Computed values

## L21 Co$_{2}$FeSi, double counting: fixed, kelvin: 600
PBEsol+DMFT at 600 K with a fixed double counting, paramagnetic results
energy gap from paramagnetic DMFT: 0.0 eV
maximum persistent local moment μ$_{loc}$ (one Cartesian component, paramagnetic DMFT): 2.5 μ_B
largest unscreened (instantaneous) local moment along one axis within DMFT: 2.72 μ_B

## KSb$_{4}$O$_{6}$Br (P6/mmm, No. 191)
DFT-r2SCAN results
optical dielectric constant: 3.76

## K7Gd4Cu4Mo8O40 (P1)
DFT-r2SCAN results
mean atomic volume: 15.4 A^3/atom

## Ti$_{7}$B$_{10}$C$_{2}$ (R$\bar{3}$m, No. 166)
DFT-r2SCAN results
calculated band-gap energy: 0.00 eV

## sodium wolframate (Na$_{2}$WO$_{4}$) (C2/c, No. 15)
r2SCAN+rVV10 results
formation energy: -2.29 eV atom⁻¹
experimental value: Na2WO4 (cubic, Fd-3m): formation enthalpy -1541.8 kJ/mol (298 K)

## TaBr$_{2}$Cl$_{3}$ (Pmmn, No. 59)
rev-vdW-DF2 results
mean atomic volume: 33.2 A^3/atom

## CsLaHfO$_{4}$ (P4/nmm, No. 129)
DFT-r2SCAN results
density: 7.03 g cm⁻³
crystal binding energy relative to isolated atoms: 6.51 eV atom⁻¹

## PdTl (P6/mmm, No. 191)
DFT-PBEsol results
electrical resistivity due to phonon scattering at 300 K along the least resistive direction, with spin-orbit interaction: 7.36 uOhm cm
resistivity anisotropy ρ$_{max}$/ρ$_{min}$ with SOC: 6.58
ρ$_{ph}$(77 K) from Ziman's formula (SOC included): 3.62 uOhm cm
temperature coefficient of the phonon-limited resistivity at 300 K with spin-orbit coupling: 0.343 % per K
Drude relaxation time at 300 K with spin-orbit coupling: 12.0 fs
PBEsol plasma energy including spin-orbit coupling: 4.91 eV